DFT results

| compound | symmetry | method | result |
|---|---|---|---|
| Ta4CuGa | I422 | PET-OMat-S (machine-learned potential) | volume of the conventional unit cell (Z = 2) 199.2 Å³ |
| antifluorite Li2S | Fm-3m | DFT-PBEsol | volume of the conventional unit cell 180.8 Å³; number of formula units Z 4 |
| Al$_5$NbTi$_2$ | No. 139 | DFT (r2SCAN) | volume of the conventional unit cell 253.9 Å³; number of formula units Z 2; volume per atom 15.87 Å³ |
| MnV$_4$PtC$_2$ | Immm, no. 71 | MACE-MPA-0 (machine-learned potential) | volume of the conventional unit cell (16 atoms) 179.6 Å³ |
| GaAu$_3$Sb$_2$ | No. 139 | SG4 | volume of the conventional unit cell (12 atoms) 258.5 Å³; volume per atom 21.54 Å³ |
| NaPd(SO4)2 | C2/m | DFT (r2SCAN) | volume of the conventional unit cell 303.4 Å³; number of formula units Z 2; volume per atom 12.64 Å³ |
| Ta3S2 | Aem2 | MACE-MPA-0 (machine-learned potential) | volume of the conventional unit cell 735.2 Å³; number of atoms in the cell 40; volume per atom 18.38 Å³ |
| Cs4K3Au3O2 | Immm | DFT (r2SCAN) | volume of the conventional unit cell 870.7 Å³; number of formula units Z 2; volume per atom 36.28 Å³ |
| ZrLu$_2$N$_3$ | No. 164 | DFT-PBEsol | volume of the conventional unit cell 74.93 Å³; number of formula units Z 1; volume per atom 12.49 Å³ |
| CoB | No. 62 | RPBE | volume of the conventional unit cell 63.12 Å³; number of formula units Z 4 |
| Mg$_3$CdS$_2$Se$_2$ | No. 35 | DFT-PBEsol | volume of the conventional unit cell 396.5 Å³; number of atoms in the cell 16 |
| AuLaNaSb | No. 216 | PET-OMat-S (machine-learned potential) | volume of the conventional unit cell 434.3 Å³; number of formula units Z 4 |
| AlCuNiHf | No. 44 | DFT (r2SCAN) | volume of the conventional unit cell (Z = 2) 113.3 Å³ |
| CoAgTe$_2$ | No. 166 | DFT (r2SCAN) | volume of the conventional unit cell (hexagonal axes) 298.7 Å³; number of formula units Z 3 |
| La4Y4Bi3Sb | I4mm | DFT (r2SCAN) | volume of the conventional unit cell 778.4 Å³; number of atoms in the cell 24 |
| AlAs | - | DFT-PBE | volume of the conventional unit cell (8 atoms) 187.7 Å³ |
| Pb2GeSi7 | R3m | DFT-PBEsol | volume of the conventional unit cell (hexagonal axes, 30 atoms) 708.9 Å³; volume per atom 23.63 Å³ |
| Co$_2$NbTiSi$_2$ | No. 8 | DFT-PBEsol | volume of the conventional unit cell 173.5 Å³; number of formula units Z 2 |
| Y$_8$SiTe$_3$S$_3$ | No. 166 | r²SCAN+rVV10 | volume of the conventional unit cell (hexagonal axes, 45 atoms) 1176 Å³ |
| Ti$_6$Sc$_6$ON$_{10}$ | No. 12 | DFT (r2SCAN) | volume of the conventional unit cell (46 atoms) 496.8 Å³; volume per atom 10.80 Å³ |
| NbRb$_3$Se$_3$Te | No. 160 | DFT (r2SCAN) | volume of the conventional unit cell (hexagonal axes, Z = 3) 910.2 Å³ |
| SnSrNa$_2$S$_4$ | No. 121 | PBEsol+D3 | volume of the conventional unit cell (16 atoms) 354.5 Å³ |
| YCa$_2$Sr | No. 123 | DFT (r2SCAN) | volume of the conventional unit cell (Z = 1) 172.3 Å³ |
| Cd$_5$SSe$_4$ | No. 12 | DFT (r2SCAN) | volume of the conventional unit cell (20 atoms) 450.3 Å³; volume per atom 22.51 Å³ |
| Bi$_2$InCu$_3$ | No. 63 | r²SCAN+rVV10 | volume of the conventional unit cell 480.2 Å³; number of formula units Z 4 |
| TiZr$_2$GeO$_8$ | No. 44 | DFT-PBEsol | volume of the conventional unit cell 271.2 Å³; number of formula units Z 2 |
| Al$_4$TeSe$_2$S | No. 156 | PBE+D3(BJ) | volume of the conventional unit cell 201.2 Å³; number of formula units Z 1 |
| GaNiSc | No. 12 | DFT (r2SCAN) | volume of the conventional unit cell 188.3 Å³; number of atoms in the cell 12 |
| HfGe$_2$SiO$_8$ | No. 6 | DFT-PBEsol | volume of the conventional unit cell (12 atoms) 117.0 Å³ |
| Pt$_2$BaB$_2$C | No. 139 | DFT-PBEsol | volume of the conventional unit cell 166.7 Å³; number of formula units Z 2 |
| Ba2Sn2HfZr3O12 | Cm | DFT-PBEsol | volume of the conventional unit cell 579.0 Å³; number of atoms in the cell 40 |
| Ir$_4$MnZr$_2$Si$_3$ | No. 115 | DFT (r2SCAN) | volume of the conventional unit cell (Z = 1) 158.5 Å³; volume per atom 15.85 Å³ |